Computed values

Crystal, Space group, Method, Result
Am6CrS14Si2, "P3, No. 143", r2SCAN, energy above the ground-state hull 0.0 meV per atom; E_coh per atom 4.60 eV atom⁻¹; Fermi-level density of states 0.46 per eV per atom; bare Sommerfeld coefficient 25.1 mJ/(mol K²); calculated density 6.65 g/cm³; formation energy per atom including spin-orbit coupling -1.677 eV atom⁻¹
ZnGaSn, I4mm, r2SCAN, energy above the ground-state hull 217 meV per atom; E_coh per atom 2.31 eV atom⁻¹; Fermi-level density of states 0.37 per eV per atom; bare Sommerfeld coefficient 2.64 mJ/(mol K²); calculated density 6.96 g/cm³; formation energy per atom including spin-orbit coupling 0.220 eV atom⁻¹
Sn5Sr3, "Cmcm, No. 63", r2SCAN, energy above the ground-state hull 22 meV per atom; E_coh per atom 3.34 eV atom⁻¹; Fermi-level density of states 0.40 per eV per atom; bare Sommerfeld coefficient 7.60 mJ/(mol K²); calculated density 5.60 g/cm³; formation energy per atom including spin-orbit coupling -0.631 eV atom⁻¹
Ag5F5O, "C2/m, No. 12", r2SCAN, energy above the ground-state hull 63 meV per atom; E_coh per atom 2.96 eV atom⁻¹; Fermi-level density of states 0.30 per eV per atom; bare Sommerfeld coefficient 7.8 mJ/(mol K²); calculated density 6.54 g/cm³